Calculated properties

Calculations on interstitial Ru in SrLaAlGeO6 (space group R3) with r2SCAN, against HSE06's band edges yield a donor ionization energy ΔE_D from the conduction band edge of 2.31 eV and a depth ΔE of the deepest defect level from the closer of E_c and E_v of 2.31 eV.
With r2SCAN, against HSE06's band edges, we obtain for a Ni atom occupying a Cu lattice site (Ni_Cu) in Li5CuS3 (space group Imm2, No. 44) a donor ionization energy ΔE_D from the conduction band edge of 2.44 eV, an acceptor ionization energy of 2.54 eV, a depth ΔE of the deepest defect level from the closer of E_c and E_v of 1.02 eV, an acceptor PL peak energy of 2.05 eV and a classical energy barrier to non-radiative capture at the defect of 2.71 eV.